Formula & Symmetry & Case & Method & Volume [Å³ per atom] \\
\hline
tetragonal ThCa₂SiN₄ & I4̄2d & - & DFT-r2SCAN & 13.5 \\
orthorhombic Cu₂SiSeS₂ & Imm2 & - & DFT-r2SCAN & 18.5 \\
tetragonal MgKAs & P4/nmm & - & DFT-PBEsol & 26.4 \\
rhombohedral Lu₃Li₃Te₂O₁₂ & R3 & - & DFT-HSE06 & 12.4 \\
Ruddlesden-Popper SrLa2Al2O7 & I4/mmm & - & DFT-PBE & 12.3 \\
trigonal Mg₂CaN₂ & P3̄m1 & biaxially strained by -2.4% in the (0001) plane & DFT-PBEsol & 12.6 \\
Ga2IBr4Cl3 & P2 & - & rev-vdW-DF2 & 35.2 \\
LiNbO3-type GaFeO₃ & R3c & - & r²SCAN+U & 9.9 \\